According to r²SCAN, PdNiAgIn₂ (No. 156) has a (ρλ)_c of 9.394 10⁻¹⁶ Ω m².
According to GGA-PBEsol, ZnLaPt (No. 129) has a (ρλ)_c of 32.63 10⁻¹⁶ Ω m².
At the r²SCAN level, ZnLaSn (P4/nmm) (on the lattice of MgLaSn) shows a (ρλ)_c of 31.21 10⁻¹⁶ Ω m².
At the r²SCAN level, TaWGeSi₃ (No. 99) shows a (ρλ)_c of 59.70 10⁻¹⁶ Ω m².
At the r²SCAN level, ZrZnSi (No. 187) shows a (ρλ)_c of 42.23 10⁻¹⁶ Ω m².